Mg4Zn (I4/m) was studied in r2SCAN, where its quadrupole coupling size (Zn) equals 0.325 MHz and its highest NQR line (Zn) equals 0.097 MHz. MgTaPd14 (P4/mmm) was studied in r2SCAN, where its quadrupole coupling size (Ta) equals 447 MHz and its highest NQR line (Ta) equals 95.8 MHz. GeSbS (C2/m) was studied in r²SCAN+rVV10, where its quadrupole coupling size (Sb) equals 251 MHz, its highest NQR line (Sb) equals 73.6 MHz, its field gradient Vzz (S) equals -15.2 ×10²¹ V/m², its field gradient's asymmetry (S) equals 0.22, its quadrupole coupling size (S) equals 25.6 MHz and its highest NQR line (S) equals 12.9 MHz. Within r2SCAN, PdCuAu4 (C2/m) is found to have a quadrupole coupling size (Cu) of 3.55 MHz and a highest NQR line (Cu) of 2.00 MHz. CrCoIr3 (P-1) was studied in r2SCAN, where its quadrupole coupling size (Co) equals 31.6 MHz and its highest NQR line (Co) equals 6.74 MHz. VNi2Ru (P4/mmm) was studied in r2SCAN, where its quadrupole coupling size (Ni) equals 11.0 MHz, its highest NQR line (Ni) equals 5.81 MHz, its field gradient Vzz (Ru) equals -7.12 ×10²¹ V/m², its field gradient's asymmetry (Ru) equals 0.00, its quadrupole coupling size (Ru) equals 79.2 MHz and its highest NQR line (Ru) equals 23.8 MHz. SrLaPd2Sb2 (P63/mmc) was studied in r²SCAN+rVV10, where its quadrupole coupling size (Pd) equals 136 MHz, its highest NQR line (Pd) equals 40.9 MHz, its field gradient Vzz (Sb) equals -13.1 ×10²¹ V/m², its field gradient's asymmetry (Sb) equals 0.00, its quadrupole coupling size (Sb) equals 172 MHz and its highest NQR line (Sb) equals 51.6 MHz. Within r2SCAN, Sr2CaCu9 (R-3m) is found to have a quadrupole coupling size (Ca) of 3.29 MHz and a highest NQR line (Ca) of 0.705 MHz.